Computed values

SrZnSn2 (P2_1/m) by r2SCAN meta-GGA → cell volume (Z = 2) 218.7 Å³